DFT results

formula & symmetry & system & theory & remark & result \\
\hline
AgBi2RuO8 & Cmmm & - & r2SCAN & - & mean phonon frequency (Ag) 158 cm-1; mean phonon frequency (Bi) 127 cm-1; mean phonon frequency (Ru) 240 cm-1; mean phonon frequency (O) 368 cm-1 \\
MoN2 & P-6m2 & holes & HSE06 + SOC & - & Seebeck coefficient at 600 K (doping 1e+18 per cm³) 468 μV/K; Seebeck coefficient at 600 K (doping 1e+19 per cm³) 277 μV/K; Seebeck coefficient at 600 K (doping 1e+20 per cm³) 128 μV/K \\
HfZr$_2$Ni$_4$Bi$_2$Sb$_2$ & No. 121 & at 600 K & r2SCAN & - & frequency below which heat is carried (50%) 43 cm-1; frequency below which heat is carried (90%) 117 cm-1 \\
Mg$_2$ScTaO$_6$ & No. 146 & at 600 K & r2SCAN & - & median free path (heat carriers) 29 nm; median speed (heat carriers) 3.8 km/s; median lifetime (heat carriers) 5.6 ps \\
Ag4Sn2Te5 & R-3m & - & r2SCAN+rVV10 & - & field gradient Vzz (Sn) 0.99 ×10²¹ V/m²; field gradient's asymmetry (Sn) 0.00 \\
non-crystalline Ta$_{0.61}$W$_{0.39}$O$_{2.69}$ & - & - & r2SCAN+rVV10 & a learned potential made the glass & density 6.674 g/cm³; Young's modulus 59.912 GPa; mean coordination of the cations 5.367; mean bond length 1.912 Å; formation energy -2.673 eV/atom \\
In-for-Al or In-for-Ga substitution at the heterointerface of Al$_{0.5}$Ga$_{0.5}$As on (001)-oriented GaAs & - & 1.56×10¹⁴ per cm² & r2SCAN & - & energy relative to the main interface site (in place of Ga, in the interior of GaAs) 0.05 eV; energy relative to the main interface site (in place of Ga, in the eighth atomic layer of GaAs) 0.05 eV; energy relative to the main interface site (in place of Ga, in the fourth atomic layer of GaAs) 0.05 eV; energy relative to the main interface site (in place of Ga, in the second atomic layer of GaAs) 0.03 eV; energy relative to the main interface site (in place of Al, in the first atomic layer of Al0.5Ga0.5As) 0.04 eV; energy relative to the main interface site (in place of Ga, in the first atomic layer of Al0.5Ga0.5As) 0.00 eV \\
FeNi$_3$S$_4$ & No. 215 & +1% biaxial strain in the (001) plane & MACE-MPA-0 (machine-learned potential) & - & energy relative to the unstrained cell 1.244 meV/atom; mean in-plane stress, positive in tension 1.172 GPa \\
ScPd$_6$Cu$_5$ & No. 65 & - & r2SCAN & - & formation energy -0.35 eV per atom \\
K$_3$(CO$_3$)F & No. 167 & F vacancy defect & r2SCAN with HSE06 band edges & - & zero phonon line (hole capture at charge 0) 3.83 eV; relaxation energy (hole capture at charge 0) 0.90 eV; mean phonon energy (hole capture at charge 0) 51 meV; lower bound on the Huang Rhys factor (hole capture at charge 0) 17.6; classical barrier to nonradiative capture (hole capture at charge 0) 2.39 eV; emission peak if radiative (hole capture at charge 0) 2.93 eV \\
CaRuB$_4$ & No. 55 & - & r2SCAN & - & interband ε2 (0.5 eV) 11; interband ε2 (0.75 eV) 17; interband ε2 (1 eV) 14; interband ε2 (1.25 eV) 17; interband ε2 (1.5 eV) 22; interband ε2 (2 eV) 15 \\
TiMoN & No. 109 & - & r2SCAN & - & lattice constant a 4.233 Å; lattice constant c 8.042 Å; density 7.273 g/cm³; mean distance to the nearest neighbour 2.068 Å; shortest distance from Ti to its first shell of neighbours 2.059 Å; longest distance from Ti to its first shell of neighbours 2.117 Å \\